DFT results

Formula & Case & Functional & Energy given off on taking up solid V [eV per V atom] & First-stage gravimetric V uptake capacity [%] & Energy given off on taking up solid VO2 [eV per formula unit of VO₂] & First-step VO2 uptake by mass [%] \\
\hline
spinel MnO2 & species: V VO2 & r2SCAN+U & 5.92 & 12.3 & 0.37 & 190.8 \\